Calculated properties

## Fd-3m MgCu$_2$ (111) on top of Cmc2$_1$ Ge$_2$ON$_2$ (110)
r²SCAN+rVV10 results
remark: this method failed a lab check: work of separation
work of separation: 2.64 J/m²

## Pm-3m NiAl (110) on top of P6$_3$/mmc K$_3$P (10-10)
r²SCAN+rVV10 results
remark: this method failed a lab check: work of separation
work of separation: 0.603 J/m²

## Pmc2$_1$ ScAlN$_2$ (100) [wurtzite (11-20)] on top of Pbca ZnAs (001)
r²SCAN+rVV10 results
work of separation: 1.28 J/m²
shortest distance across: 1.91 Å
interface dipole: -0.250 eV

## Im-3m Na (110) on top of R-3m MoB$_2$ (10-11), fit 2
r²SCAN+rVV10 results
work of separation: 1.72 J/m²
shortest distance across: 2.55 Å
contact potential: -2.26 eV

## P6$_3$/mmc Sr (0001) on top of Pm-3m TiIr$_3$ (110)
r²SCAN+rVV10 results
work of separation: 2.89 J/m²
shortest distance across: 2.89 Å
contact potential: -2.06 eV

## HfO$_2$ (−111) (baddeleyite structure) with a Cu (001) overlayer
r²SCAN+rVV10 results
remark: this method failed a lab check: a work of adhesion's change between two substrates
work of separation: 1.09 J/m²
work of adhesion (at most twice the metal's surface energy): 1.09 J/m²
contact angle: 117 degrees

## Pbcn Rh$_2$S$_3$ (100) on top of P4/nmm ThOTe (001)
r²SCAN+rVV10 results
work of separation: 0.91 J/m²
shortest distance across: 2.65 Å
interface dipole: 0.57 eV

## Fm-3m Li2Se(111) on C2/c Bi2Ti4O11(100)
r²SCAN+rVV10 results
work of separation: 0.44 J/m²
shortest distance across: 1.81 Å
interface dipole: -0.05 eV

## P4/mmm FePt(101) on P63/mmc Hf(0001)
r²SCAN+rVV10 results
work of separation: 4.79 J/m²
shortest distance across: 2.62 Å
contact potential: 0.27 eV

## Fm-3m RaF$_2$ (110) on top of Fm-3m BaSe (100)
r²SCAN+rVV10 results
work of separation: 0.401 J/m²
shortest distance across: 2.58 Å
interface dipole: -0.387 eV

## Pm-3m ZrRu (100) on top of P-1 HfZrO$_4$ (001) [baddeleyite (001)]
r²SCAN+rVV10 results
remark: this method failed a lab check: work of separation
work of separation: 2.49 J/m²

## Fm-3m TbAs(100) on Ia-3 Dy2O3(110)
r²SCAN+rVV10 results
remark: this method failed a lab check: work of separation
work of separation: 1.11 J/m²